r²SCAN gives Ta3Al3C (Fd-3m) a cell volume V of 1616 Å³, a number of formula units Z of 16 and a volume per atom of 14.43 Å³.
DFT-LDA gives orthorhombic FeBr$_4$ (Cmmm) a unit cell volume of 222.4 Å³, a number of atoms in the cell of 10 and a volume per atom of 22.24 Å³.
r2SCAN+rVV10 gives orthorhombic Sr$_4$SbNTe (Cmcm) a conventional cell volume (Z = 4) of 866.3 Å³.
GGA-PBEsol predicts that monoclinic GaAlAs$_2$ (C2/m) has a unit-cell volume of 373.5 Å³, a number of atoms in the cell of 16 and a volume per atom of 23.35 Å³.
GGA-PBE gives rhombohedral Li$_8$VO$_6$ (R-3) a unit cell volume (hexagonal axes) of 373.5 Å³ and a number of formula units Z of 3.
r²SCAN gives OsPdP6 (C2/m) a conventional cell volume of 529.6 Å³, a number of formula units Z of 4 and a volume per atom of 16.55 Å³.
r²SCAN gives rhombohedral HgMg$_4$Se$_2$Te$_3$ (R3m) a unit cell volume (hexagonal axes) of 931.4 Å³, a number of formula units Z of 3 and a volume per atom of 31.05 Å³.
rev-vdW-DF2 predicts that monoclinic MnPTe$_3$ (C2/m) has a cell volume of 536.6 Å³ and a number of formula units Z of 4.
SevenNet-l3i5 (machine-learned potential) gives tetragonal CoNi$_3$Pt$_4$ (I4/mmm) a volume of the unit cell of 214.0 Å³ and a number of atoms in the cell of 16.
r²SCAN predicts that trigonal Ni$_9$BiSb$_2$O$_3$ (P-3m1) has a unit-cell volume (Z = 1) of 188.9 Å³.
r2SCAN+D3(BJ) predicts that monoclinic Nb$_4$S$_6$TeSe (Pm) has a cell volume of 247.7 Å³, a number of formula units Z of 1 and a volume per atom of 20.64 Å³.
r²SCAN gives cubic ThP$_2$O$_7$ a unit cell volume of 724.8 Å³ and a number of formula units Z of 4.
MACE-MPA-0 (machine-learned potential) gives hexagonal AlB$_2$As$_3$ (P6$_3$mc) a unit cell volume of 201.1 Å³, a number of atoms in the cell of 12 and a volume per atom of 16.76 Å³.
AM05 predicts that cubic Li$_2$MoO$_4$ (Fd-3m) has a cell volume V of 609.1 Å³ and a number of atoms in the cell of 56.
r²SCAN gives tetragonal Fr$_3$OsF$_7$ (P4/mbm) a cell volume of 481.1 Å³ and a number of formula units Z of 2.
r²SCAN predicts that Chevrel-phase PbMo$_6$Se$_8$ has a unit cell volume (hexagonal axes) of 972.0 Å³, a number of atoms in the cell of 45 and a volume per atom of 21.60 Å³.